{"compound": "InGa3N3Sb", "space_group": "Cm", "system": "biaxially strained by +1.2% in the (001) plane", "method": "AM05", "volume [Å³/atom]": 19.2}